Q: What does HSEsol give for the (10-10) surface plane of trigonal LiGaPb<sub>2</sub>O<sub>6</sub> in P-31m (18.7 Å film)?
A: The CBM depth below vacuum is 6.38 eV.

Task: estimate the r2SCAN result for the (110) surface plane of cation-ordered rock-salt lithium orthoniobate (terminated by Li<sub>2</sub>O<sub>2</sub> over Li<sub>2</sub>Nb, from the bulk band edges).
Answer: CBM depth below vacuum 2.04 eV

Task: estimate the HSE06 result for the (10-10) surface plane of hexagonal yttrium scandate in P6<sub>3</sub>cm (terminated by O over YScO, O and YScO<sub>3</sub>, from the bulk band edges).
Answer: CBM depth below vacuum 1.04 eV

Q: What does MGGAC give for a (100)-oriented film of NiSiSe (about 8 Å thick, with S for the outermost Se)?
A: The CBM depth below vacuum is 4.82 eV.

Task: estimate the r2SCAN result for the (01-12) surface plane of trigonal barium zincate in P3<sub>1</sub>21 (terminated by O over O and Zn, from the bulk band edges).
Answer: CBM depth below vacuum 2.22 eV

Q: What does rVV10 give for a freestanding sheet of monoclinic SnGeS<sub>3</sub> in P2<sub>1</sub>/c (2 layers)?
A: The CBM depth below vacuum is 4.34 eV.

Task: estimate the HSE06 result for a (010) film of MgHgS2 (about 9 Å thick (on the ordered crystal's own axes), with Cd for the outermost Hg).
Answer: CBM depth below vacuum 4.18 eV

Q: What does r²SCAN+rVV10 give for the (010) surface plane of orthorhombic Ca<sub>3</sub>MgTe<sub>4</sub> in Cmmm (terminated by Ca<sub>2</sub>Te<sub>2</sub> over CaMgTe<sub>2</sub>, from the bulk band edges)?
A: The CBM depth below vacuum is 2.47 eV.

Task: estimate the HSE06 result for the (010) surface plane of orthorhombic barium manganese fluoride in Cmc2<sub>1</sub> (terminated by F over F and Ba, from the bulk band edges).
Answer: CBM depth below vacuum 1.25 eV

Q: What does HSE06 give for the (10-10) surface plane of hexagonal Sn<sub>6</sub>SiO<sub>8</sub> in P6<sub>3</sub>mc (terminated by Sn over O, from the bulk band edges)?
A: The CBM depth below vacuum is 3.14 eV.

Task: estimate the r²SCAN+D3(BJ) result for the (010) surface of ScO2 in C2/m (8.4 Å film).
Answer: CBM depth below vacuum 1.57 eV

Q: What does r²SCAN+rVV10 give for the (10-1) surface of C6H6CuN8O4 in P21/c (ending in OH over N, from the bulk band edges)?
A: The CBM depth below vacuum is 4.23 eV.

Task: estimate the HSE06 result for the (01-18) surface plane of rhombohedral ordered Mg<sub>0.5</sub>Hg<sub>0.5</sub>Te in R3m (terminated by MgTe (out of MgHgTe<sub>2</sub>) over MgHgTe<sub>2</sub>, from the bulk band edges).
Answer: CBM depth below vacuum 4.85 eV

Task: estimate the HSE06 result for the (001) surface of Ba(NO3)Cl in Pnma (ending in Cl over Ba, from the bulk band edges).
Answer: CBM depth below vacuum 2.95 eV

Q: What does r²SCAN+rVV10 give for the (100) surface plane of tetragonal AgIn<sub>2</sub>AsS<sub>2</sub> in I-4m2 (terminated by AgIn<sub>2</sub>AsS<sub>2</sub> over AgIn<sub>2</sub>AsS<sub>2</sub>, from the bulk band edges)?
A: The CBM depth below vacuum is 5.14 eV.

Q: What does HSE06 give for the (100) surface plane of α-strontium pyrophosphate (terminated by O (out of SrO) over P, 2 O, O, Sr (out of SrO), 2 O, Sr, PO, PO, Sr, 2 O and SrO, from the bulk band edges)?
A: The CBM depth below vacuum is 2.18 eV.

Q: What does HSE06 give for the (210) surface plane of monoclinic ordered Ge<sub>0.4375</sub>Si<sub>0.5625</sub> in Pm (terminated by Ge<sub>7</sub>Si<sub>9</sub> over Ge<sub>7</sub>Si<sub>9</sub>, from the bulk band edges)?
A: The CBM depth below vacuum is 4.04 eV.

Q: What does r2SCAN give for the (001) surface plane of triclinic Ca<sub>2</sub>(Se<sub>2</sub>O<sub>5</sub>)(SeO<sub>3</sub>) in P-1 (terminated by O over SeO, from the bulk band edges)?
A: The CBM depth below vacuum is 2.68 eV.

Q: What does r2SCAN give for the (001) surface plane of monoclinic bismuth sulfate in C2/c (terminated by Bi over O, from the bulk band edges)?
A: The CBM depth below vacuum is 2.34 eV.

Task: estimate the r²SCAN+rVV10 result for the (10-1) surface plane of monoclinic ordered Ca<sub>3</sub>As<sub>1.5</sub>P<sub>0.5</sub> in P2<sub>1</sub>/c (terminated by 2 Ca over Ca, from the bulk band edges).
Answer: CBM depth below vacuum 2.01 eV

Task: estimate the TPSS result for the (110) surface plane of cubic Rb<sub>2</sub>PtH<sub>6</sub> in Fm-3m (11.9 Å film).
Answer: CBM depth below vacuum 1.19 eV

Task: estimate the r2SCAN result for the (10-10) surface plane of rhombohedral BaSeF<sub>6</sub> in R-3m (terminated by F over 2 F and BaSe, from the bulk band edges).
Answer: CBM depth below vacuum 2.32 eV

Q: What does HSE06 give for the (101) surface plane of anatase titanium dioxide (terminated by O over Ti, from the bulk band edges)?
A: The CBM depth below vacuum is 4.69 eV.
When TiO2 (anatase, I41/amd) is measured, the surface electron affinity is 3.9 eV.

Task: estimate the rev-vdW-DF2 result for a freestanding sheet of monoclinic titanium dichloride in C2/m (1 layer).
Answer: CBM depth below vacuum 4.52 eV

Q: What does HSE06 give for the (11-20) surface plane of hexagonal lanthanum bromide (terminated by Br over Br, from the bulk band edges)?
A: The CBM depth below vacuum is 3.25 eV.

Q: What does HSE06 give for the (010) surface plane of monoclinic MgCd<sub>2</sub>Te<sub>3</sub> in Cc (terminated by Cd<sub>2</sub>Te<sub>2</sub> over MgCdTe<sub>2</sub>, from the bulk band edges)?
A: The CBM depth below vacuum is 3.87 eV.

Task: estimate the r2SCAN result for the (001) surface of Sr2AgIrO6 in P-1 (ending in Sr2O2 over O and AgIrO2, from the bulk band edges).
Answer: CBM depth below vacuum 3.12 eV

Task: estimate the HSE06 result for the (100) surface plane of triclinic Cs<sub>2</sub>PSe<sub>5</sub> in P-1 (terminated by Se over Cs, from the bulk band edges).
Answer: CBM depth below vacuum 2.96 eV

Task: estimate the HSE06 result for the (02-21) surface plane of rhombohedral BaGe<sub>7</sub>P<sub>12</sub> in R-3 (terminated by P over P, from the bulk band edges).
Answer: CBM depth below vacuum 3.65 eV

Task: estimate the HSE06 result for the (010) surface plane of monoclinic AgMoO<sub>2</sub>(PO<sub>4</sub>) in P2<sub>1</sub>/c (terminated by Ag over O and AgO, from the bulk band edges).
Answer: CBM depth below vacuum 4.63 eV

Task: estimate the HSEsol result for a sheet of Ca2PbBr6.
Answer: CBM depth below vacuum 3.33 eV

Q: What does r²SCAN+rVV10 give for the (001) surface of Ga2SiTe in I-42d (ending in half a plane of Ga over SiTe, from the bulk band edges)?
A: The CBM depth below vacuum is 3.70 eV.